Calculated properties

crystal & symmetry & functional & result \\
\hline
ReAl2Si (rhenium aluminum silicide) & P42nm & r2SCAN+rVV10 & cell volume (16 atoms) 264.2 Å³ \\
intermetallic K3Ag3Bi2 & P-6m2 & PET-OMat-S (machine-learned potential) & cell volume 264.8 Å³; number of formula units Z 1 \\
Na2TeO4 & Cmmm & r²SCAN & cell volume 202.4 Å³; number of atoms in the cell 14 \\
Cs5AgO2Te & P4/mmm & MACE-MPA-0 (machine-learned potential) & cell volume 361.5 Å³; number of atoms in the cell 9 \\
NbRuN2 & P-6 & SevenNet-l3i5 (machine-learned potential) & cell volume 135.3 Å³; number of formula units Z 3 \\
MgCd3Te4 (magnesium cadmium telluride) & R3m & r²SCAN & cell volume (hexagonal axes) 837.3 Å³; number of atoms in the cell 24 \\
Li2CuN (lithium copper nitride) & C2/m & HSE & cell volume 254.9 Å³; number of atoms in the cell 24; volume per atom 10.62 Å³ \\
intermetallic LaPd4Al3 & R-3m & GGA-PBEsol & cell volume (hexagonal axes) 415.4 Å³; number of formula units Z 3 \\
hcp elemental silver & P63/mmc & PET-OMat-S (machine-learned potential) & cell volume 35.70 Å³; number of atoms in the cell 2; volume per atom 17.85 Å³ \\
Y2AsO2 & I4/mmm & MACE-MPA-0 (machine-learned potential) & cell volume (Z = 2) 183.7 Å³; volume per atom 18.37 Å³ \\
Y2ScAlO6 (yttrium scandium aluminum oxide) & C2/m & GGA-PBEsol & cell volume 223.3 Å³; number of formula units Z 2 \\
intermetallic Ba4ZnGa3 & Pmm2 & r²SCAN & cell volume 276.6 Å³; number of formula units Z 1 \\
MgIn2SiO6 & I4/m & rMS-RPBEl & cell volume 207.4 Å³; number of formula units Z 2 \\
Li5ScCl8 (lithium scandium chloride) & Cmmm & r²SCAN & cell volume (Z = 2) 552.2 Å³ \\
intermetallic In6GaBi2 & C2/m & GGA-PBEsol & cell volume (18 atoms) 474.3 Å³ \\
γ-TiCu & P4/nmm & GGA-PBEsol & cell volume (Z = 2) 55.28 Å³ \\
TiSn3S3Se5 & P3m1 & PBE+D3(BJ) & cell volume 280.5 Å³; number of atoms in the cell 12; volume per atom 23.38 Å³ \\
SiTe2 (silicon ditelluride) & Ibam & r2SCAN+rVV10 & cell volume 414.7 Å³; number of formula units Z 4 \\
CuAsSe4 & C2/m & GGA-PBEsol & cell volume (12 atoms) 231.5 Å³ \\
In3Ga5Se6S2 & P3m1 & r2SCAN+D3(BJ) & cell volume 409.0 Å³; number of atoms in the cell 16 \\
ilmenite-type magnesium metagermanate & R-3 & rigid-ion Morse (force field) & cell volume (hexagonal axes) 297.8 Å³; number of formula units Z 6 \\
CaSc2HfO6 (calcium scandium hafnium oxide) & P4/mmm & r²SCAN & cell volume (10 atoms) 123.9 Å³ \\
NaBa4Sb3O12 & Im-3m & GGA-PBEsol & cell volume (Z = 2) 567.2 Å³ \\
intermetallic MoIr3Al2 & P4/mmm & vdW-DF-cx & cell volume 83.74 Å³; number of atoms in the cell 6 \\